* Ca2As [No. 139]: r2SCAN+rVV10 mean Bader basin volume (Ca) 15.9 Å³, mean Bader basin volume (As) 44.5 Å³
* BaInAmO4 [No. 14]: r2SCAN field gradient Vzz (Ba) 11.4 ×10²¹ V/m², field gradient's asymmetry (Ba) 0.36, quadrupole coupling size (Ba) 65.2 MHz, highest NQR line (Ba) 33.3 MHz, field gradient Vzz (In) -4.28 ×10²¹ V/m², field gradient's asymmetry (In) 0.86